| Compound | Space group | Method | Remark | Result |
|---|---|---|---|---|
| Mg2ScWO6 | C2/m | r2SCAN meta-GGA | - | volume of the conventional unit cell (Z = 2) 220.6 Å³ |
| Al₈P₃As₅ | R3m, no. 160 | PET-MAD-S 1.6+D3(BJ) (machine-learned potential) | - | volume of the conventional unit cell (hexagonal axes) 1041 Å³; number of formula units Z 3 |
| Zr₅Cu₃ intermetallic | P4/mmm, no. 123 | MS-PBEl | - | unit-cell volume (Z = 1) 149.7 Å³ |
| Y₂Na₂B₂TeO₁₀ | P2₁/c, no. 14 | r²SCAN+rVV10 | - | unit cell volume (Z = 2) 405.6 Å³; volume per atom 11.93 Å³ |
| Hf₂Pb intermetallic | I4/mmm, no. 139 | DFT (PBEsol) | - | cell volume V 136.7 Å³; number of atoms in the cell 6 |
| potassium lead mercury bromide (K₂PbHgBr₆) | R3, no. 146 | r²SCAN+rVV10 | - | cell volume (hexagonal axes) 1041 Å³; number of atoms in the cell 30 |
| ruthenium beryllium silicide (Ru₂BeSi) | Fm-3m, no. 225 | r2SCAN meta-GGA | - | cell volume 184.0 Å³; number of atoms in the cell 16 |
| LaYRu4Si4 | Cmmm | DFT-LDA | - | unit cell volume 329.1 Å³; number of atoms in the cell 20; volume per atom 16.45 Å³ |
| ZrHfSO | P3m1, no. 156 | SCAN | - | unit-cell volume 58.09 Å³; number of atoms in the cell 4; volume per atom 14.52 Å³ |
| rhodium telluride (RhTe₄) | Ccce, no. 68 | r²SCAN+rVV10 | - | cell volume V (20 atoms) 539.6 Å³ |
| Y₃LaSb₂Se₂ | Pm, no. 6 | r2SCAN meta-GGA | - | unit-cell volume 225.0 Å³; number of atoms in the cell 8; volume per atom 28.12 Å³ |
| Ta6AlSnC4 | P-6m2 | PET-OMAD-S (machine-learned potential) | - | unit cell volume 161.4 Å³; number of formula units Z 1 |
| zinc copper sulfide (ZnCu₃S₄) | P-43m, no. 215 | PET-OMAD-S (machine-learned potential) | - | volume of the conventional unit cell 139.3 Å³; number of atoms in the cell 8; volume per atom 17.42 Å³ |
| lithium rhodium selenide (LiRhSe₂) | R-3m, no. 166 | DFT-LDA | - | unit-cell volume (hexagonal axes, 12 atoms) 209.1 Å³ |
| Ba3Ti2O7 | Fmm2 | r2SCAN meta-GGA | - | volume of the conventional unit cell 691.7 Å³; number of atoms in the cell 48; volume per atom 14.41 Å³ |
| MnFe₂Pt₃ intermetallic | P2/m, no. 10 | DFT (PBEsol) | not the ground state | volume of the conventional unit cell (Z = 1) 81.98 Å³; volume per atom 13.66 Å³ |
| Ta₃SiBi₂ | Cm, no. 8 | r2SCAN meta-GGA | - | unit-cell volume 3669 Å³; number of atoms in the cell 156 |
| manganese iridium oxide (MnIrO₄) | Pnc2, no. 30 | r²SCAN+U | - | cell volume (12 atoms) 119.8 Å³; volume per atom 9.980 Å³ |
| GdN | Fm-3m | SevenNet-0 (machine-learned potential) | - | cell volume V (Z = 4) 124.9 Å³ |
| SrPbGe | Pnma | MACE-MPA-0 (machine-learned potential) | - | unit-cell volume 358.6 Å³; number of atoms in the cell 12 |
| zinc hafnium osmium oxide (Zn₁₆Hf₇OsO₃₂) | C2/m, no. 12 | r²SCANh | - | volume of the unit cell (Z = 2) 1407 Å³ |
| Zr₅Tl intermetallic | Amm2, no. 38 | PET-OMat-S (machine-learned potential) | - | volume of the unit cell 278.1 Å³; number of atoms in the cell 12 |
| platinum mercury oxide (Pt₂Hg₂O₇) | Fd-3m, no. 227 | PET-OMAD-S (machine-learned potential) | - | unit-cell volume 1047 Å³; number of atoms in the cell 88 |
| Co₂₁Ge₂B₆ | Fm-3m, no. 225 | DFT (PBEsol) | - | cell volume V 1095 Å³; number of atoms in the cell 116 |